Calculated properties

Q: What does r2SCAN+D3(BJ)-ATM give for Li5VO5 (C2/m) (remark: doubtful)?
A: The m_h* (harmonic average over directions) is 1.482 m0.

Task: estimate the MS0 result for CsRbThPbS4 (P2/m).
Answer: m_h* (harmonic average over directions) 0.675 m0 and mixing energy relative to Rb2ThPbS4 and Cs2ThPbS4 in the P2/m structure -5.825 meV/atom

Q: What does TASK give for Al2CO (R-3m)?
A: The m_h* (harmonic average over directions) is 0.604 m0.

Task: estimate the r²SCAN result for InGa2SbAs2 (Cm) (remark: doubtful: the gap is so narrow that the bands may be inverted).
Answer: m_h* (harmonic average over directions) 0.050 m0